Ti10Al3Sb3 (space group P-62m)
functional: r2SCAN
real part of the dielectric constant at a wavelength of 633 nm: -4.0
dielectric loss factor ε″ at 633 nm wavelength: 21

Ti5ON4 (space group Immm), (105) surface
functional: r2SCAN
surface formation energy: 1.38 J/m2

NdIr2B2 (space group Fddd)
functional: r2SCAN
ε″ (interband, 3 eV): 16
ε″ (interband, 5 eV): 8.3

Pt2CuAu6 (space group C2/m)
functional: r2SCAN
reflectance at 450 nm: 55 %
reflectance at 550 nm: 60 %
reflectance at 633 nm: 63 %
reflectance at 650 nm: 64 %